Crystal	Space group	Method	Remark	Result
Sc4Ni3In	R-3m	PBEsol+DMFT	-	γel 12.616 mJ/(mol K²)
orthorhombic YFe	No. 63	r2SCAN	-	E_hull 126 meV per atom; cohesive energy per atom 4.28 eV atom⁻¹; DOS(EF) 0.75 per eV per atom; unrenormalized Sommerfeld coefficient γ0 3.52 mJ/(mol K²); density ρ 5.45 g/cm3
hexagonal MgFe₆As₄	No. 187	r2SCAN	-	E_hull 104 meV per atom; cohesive energy per atom 3.83 eV atom⁻¹; DOS(EF) 0.51 per eV per atom; unrenormalized Sommerfeld coefficient γ0 13.2 mJ/(mol K²); density ρ 6.97 g/cm3
PdSb₂ with 1 of 8 Pd atoms replaced by Co and 5 of 16 Sb atoms by Ga	-	r2SCAN	it fails the test of stability	volume change on formation from the elements -6.42 %; enthalpy of formation from the elements -0.2542 eV/atom; energy relative to competing phases 0.1451 eV/atom